lithium tellurate (Li₂TeO₄) (P4₁22) by r2SCAN meta-GGA (remark: signs depend on the cell's orientation) → Pockels coefficient (r41) -0.04 pm/V